First-principles data

According to r2SCAN+D4, SbSiTe3 (R-3, No. 148) has a volume per atom of 32.8 Å3/atom.

According to r2SCAN+rVV10 shifted to the HSE06 gap, monoclinic PbEuI<sub>4</sub> (C2/m, no. 12) has a theoretical excess of the optical onset over the energy gap of 0.58 eV, a photon energy hν at the 10 per micron onset of direct absorption of 5.48 eV, a direct absorption coefficient at 589 nm of 0.00 per μm and a limiting efficiency of a 0.5-micrometre-thick solar cell based on the direct absorption spectrum of 4.4 %.

According to r2SCAN+U, orthorhombic CrVO<sub>4</sub> has a F<sub>vib</sub>(50 K) of 80 meV per atom, a F<sub>vib</sub>(100 K) of 79 meV per atom, a F<sub>vib</sub>(200 K) of 73 meV per atom, a F<sub>vib</sub>(298 K) of 61 meV per atom, a F<sub>vib</sub>(600 K) of -11 meV per atom and a F<sub>vib</sub>(1000 K) of -160 meV per atom.

According to r2SCAN, tetragonal LaPaN<sub>2</sub>Te (I4mm, no. 107) has an energy above the convex hull of 0.0 meV per atom, a cohesive energy of 6.38 eV per atom, a D<sub>calc</sub> of 8.25 g/cc and a spin-orbit-corrected formation energy per atom of -1.962 eV per atom.

At the the study of adsorption in BEEF-vdW (on RPBE's structures) level, a (100)-oriented orthorhombic Ni<sub>5</sub>RhIn<sub>3</sub>Pb<sub>3</sub> surface (Pmm2, no. 25) shows a σ<sub>BEEF</sub>-vdW(ΔE<sub>ads</sub>(H)) of 0.10 eV.

At the r2SCAN+rVV10 level, Fm-3m Pb(111) on P63mc GaN(10-10) (remark: this method failed a lab check: work of separation) shows a W<sub>sep</sub> of 1.12 J/m2.

According to r2SCAN, Mg2SnSiN4 (I-42m) has a volume per atom of 12.1 Å3/atom.

At the LDA level, a two-dimensional structure of CuGeO<sub>3</sub> shows a largest on-site spin moment of 0.000 μ_B.

At the r2SCAN level, triclinic BaSi<sub>7</sub>P<sub>10</sub> (P1, no. 1) (remark: signs depend on the cell's orientation) shows a second-order nonlinear coefficient d<sub>14</sub> of -23.4 pm/V, a second-order nonlinear coefficient d<sub>22</sub> of -20.6 pm/V, a second-order nonlinear coefficient d<sub>13</sub> of 12.3 pm/V and a second-order nonlinear coefficient d<sub>16</sub> of -0.80 pm/V.

At the r2SCAN level, monoclinic CaMg<sub>11</sub>Ag (C2/m, no. 12) shows a C<sub>46</sub> of 0.5 GPa.

At the r2SCAN+rVV10 level, La2AuSe (Cmcm) shows a volume per atom of 28.0 Å3/atom.

According to r2SCAN shifted to the HSE06 gap+SOC, monoclinic CsBiBeS<sub>3</sub> (P2<sub>1</sub>/m, no. 11) has a theoretical excess of the optical onset over the energy gap of 0.14 eV, a photon energy hν at the 10 per micron onset of direct absorption of 2.37 eV, a direct absorption coefficient at 589 nm of 0.00 per μm and a limiting efficiency of a 0.5-micrometre-thick solar cell based on the direct absorption spectrum of 17.3 %.